orthorhombic NbNiAs in Pnma, #62 | r²SCAN | electric field gradient Vzz at Nb: 3.05 ×10²¹ V/m² | Nb-site field-gradient asymmetry parameter: 0.56 | absolute value of eQV_zz/h at the niobium nucleus: 23.6 MHz | highest pure quadrupole resonance frequency of niobium: 3.83 MHz | electric field gradient Vzz at Ni: 1.44 ×10²¹ V/m² | Ni-site field-gradient asymmetry parameter: 0.36
Sc4Bi2PSe in P2/m | r²SCAN | electric field gradient Vzz at P: -0.56 ×10²¹ V/m² | P-site field-gradient asymmetry parameter: 0.01 | electric field gradient Vzz at Se: -3.15 ×10²¹ V/m² | Se-site field-gradient asymmetry parameter: 0.08